Simulation summary

Calculations on Hf2NiPdCu2Al2 [No. 115] with r2SCAN meta-GGA yield a closest Hf–Cu contact distance of 2.64 Å, a closest Hf–Ni contact distance of 2.64 Å, a closest Cu–Al contact distance of 2.66 Å, a closest Ni–Al contact distance of 2.66 Å and a closest Pd–Al contact distance of 2.70 Å.

With r²SCAN+rVV10, we obtain for Na6MoAs4 [No. 186] a closest Mo–As contact distance of 2.39 Å and a closest Na–As contact distance of 2.91 Å.